DFT results

Formula	Symmetry	Case	Method	Remark	Result	measured
NpSi<sub>2</sub>	I4<sub>1</sub>/amd, No. 141	-	DFT (r2SCAN)	-	absorptive part of the interband relative permittivity at 0.5 eV 94; absorptive part of the interband relative permittivity at 0.75 eV 54; absorptive part of the interband relative permittivity at 1 eV 38; absorptive part of the interband relative permittivity at 1.25 eV 35; absorptive part of the interband relative permittivity at 1.5 eV 31; absorptive part of the interband relative permittivity at 2 eV 21	-
CdClO<sub>15</sub>Rb<sub>4</sub>V<sub>5</sub>	P4, No. 75	-	DFT (r2SCAN)	-	frequency of the most intense IR-active phonon 685 cm^-1; absolute infrared intensity of the most intense band 8499 km/mol; total intensity of the IR-active modes 23352 km/mol; highest polar LO phonon frequency 1052 cm^-1	-
Be<sub>3</sub>Mn<sub>4</sub>O<sub>12</sub>SSi<sub>3</sub>	P-43n, No. 218	-	PBE+U	in its own antiferromagnetic order	magnetic moment 0.00 μ_B/atom	-
fcc Pt	-	-	rVV10	-	bulk modulus K 228 GPa	bulk modulus 282.7 GPa (fcc, 300 K)
CuSb<sub>2</sub>Tb	P4/nmm, No. 129	-	DFT (r2SCAN)	-	room-temperature resistivity 20.0 μΩ·cm	-
RhSc<sub>3</sub>	Immm, No. 71	-	DFT (r2SCAN)	-	computed band gap 0.00 eV	RhSc3 (phase not stated): band gap 0 eV (a metal, no gap)
AlGeMo	P3<sub>2</sub>12, No. 153	-	DFT (r2SCAN)	-	computed band gap 0.00 eV	-
Al<sub>2</sub>Cu<sub>3</sub>Sc	P6<sub>3</sub>/mmc, No. 194	-	DFT (r2SCAN)	metallic, and in good metals electrons carry most of the heat	Pugh's ratio B/G 1.72; longitudinal acoustic velocity 6.15 km s⁻¹; transverse sound velocity 3.52 km s⁻¹; Debye velocity 3.91 km s⁻¹; Debye temp. 477 K; minimum lattice thermal conductivity 1.2 W/m·K	-
CN<sub>2</sub>Ti<sub>6</sub>Zr<sub>3</sub>	C2/m, No. 12	-	SCAN+rVV10	-	volume 15.3 Å3/atom	-
Nb2CuGa3	P63/mmc	-	DFT (r2SCAN)	metallic, and in good metals electrons carry most of the heat	Pugh's ratio B/G 1.59; longitudinal acoustic velocity 6.03 km s⁻¹; transverse sound velocity 3.52 km s⁻¹; Debye velocity 3.91 km s⁻¹; Debye temp. 474 K; minimum lattice thermal conductivity 1.2 W/m·K	-
SrPd9Ge2	I41/amd	-	DFT (r2SCAN)	-	Pd–Ge nearest-neighbor distance 2.57 angstrom; smallest palladium–palladium separation d<sub>min</sub> 2.69 angstrom; Sr–Pd nearest-neighbor distance 3.30 angstrom	-
C<sub>4</sub>HfSn<sub>2</sub>Ti	P3m1, No. 156	-	hybrid DFT (HSE06)	-	computed min. direct gap 2.069 eV; reciprocal of the direction-averaged inverse hole effective mass 0.471 m₀; G<sub>VRH</sub> 65.61 GPa; VRH Young's modulus 172.3 GPa; elastic tensor component C<sub>11</sub> 268.3 GPa; elastic tensor component C<sub>12</sub> 113.4 GPa	-
F<sub>3</sub>MoO	Cm, No. 8	-	r2SCAN+U+rVV10 and HSE06	signs depend on the cell's orientation	piezoelectric coefficient e11 1.98 C/m2; piezoelectric coefficient e12 -0.18 C/m2; piezoelectric coefficient e13 2.08 C/m2; piezoelectric coefficient e15 -1.48 C/m2; piezoelectric coefficient e24 0.01 C/m2; piezoelectric coefficient e26 -0.10 C/m2	-
CsO<sub>6</sub>SV	Pbcm, No. 57	-	DFT (r2SCAN)	-	E above hull 0.0 meV/atom; crystal binding energy relative to isolated atoms 4.92 eV atom⁻¹; density 3.52 g/cm³	-
AsBaFZn	P4/nmm, No. 129	(102) surface, top layer ZnF, then BaAs, from the bulk band edges	hybrid DFT (HSE06)	-	E<sub>vac</sub> − E<sub>CBM</sub> 2.71 eV	-
AgHoPb	P6<sub>3</sub>mc, No. 186	-	DFT (r2SCAN)	-	partial DOS of Ho 5d states at E<sub>F</sub> per eV and Ho atom 0.24; partial DOS of Ag 4d states at E<sub>F</sub> per eV and Ag atom 0.022; partial DOS of Pb 6s states at E<sub>F</sub> per eV and Pb atom 0.005; partial DOS of Pb 6p states at E<sub>F</sub> per eV and Pb atom 0.078	-